First-principles data

| crystal | space group | theory | remark | result |
|---|---|---|---|---|
| SrSiOS2 | P21/c | r2SCAN | - | unit cell volume 477.8 Å³; number of formula units Z 4 |
| Mo3RuGe4 | #146 | PET-OMAD-S (machine-learned potential) | - | volume of the unit cell (hexagonal axes, Z = 3) 356.0 Å³ |
| NiSi2 | #139 | PBE | - | volume of the conventional unit cell 77.17 Å³; number of formula units Z 2 |
| La2CuSi | #160 | PET-OMAD-S (machine-learned potential) | doubtful: it relaxed to a cell whose proportions differ from the given one's by over 8% | cell volume (hexagonal axes) 260.1 Å³; number of atoms in the cell 12; volume per atom 21.67 Å³ |
| KSc2InTe4 | #12 | HSEsol | - | unit cell volume 489.0 Å³; number of atoms in the cell 16 |
| La4AgMnO8 | Cmmm | PBE+U | - | volume of the unit cell 422.2 Å³; number of formula units Z 2 |
| ZrGe | Fm-3m | MS-B86bl | - | volume of the conventional unit cell (8 atoms) 162.5 Å³; volume per atom 20.31 Å³ |
| ordered Hg0.75Cd0.25Se | #31 | r²SCAN+rVV10 | - | cell volume V (16 atoms) 461.9 Å³ |
| Nb3Co | Pm-3n | r2SCAN | - | volume of the unit cell 130.5 Å³; number of formula units Z 2; volume per atom 16.31 Å³ |
| BiGaO3 | Cm | HSE06 | - | conventional cell volume (Z = 2) 131.7 Å³ |
| HfAgCuAl | #216 | PBEsol | - | unit cell volume 254.8 Å³; number of atoms in the cell 16 |
| ordered In0.75Al0.25N | #8 | RPBE | - | volume of the conventional unit cell (16 atoms) 241.0 Å³ |
| YPd5Ga | P4/mmm | r2SCAN | - | unit cell volume (7 atoms) 117.9 Å³; volume per atom 16.85 Å³ |
| Li2SiO3 | #36 | HSE06 | - | unit cell volume 235.2 Å³; number of atoms in the cell 24; volume per atom 9.800 Å³ |
| NiAg2 | #71 | EAM (force field) | - | unit cell volume (6 atoms) 92.59 Å³; volume per atom 15.43 Å³ |
| YAl2Ge2 | P-3m1 | r2SCAN | - | conventional cell volume 103.6 Å³; number of atoms in the cell 5 |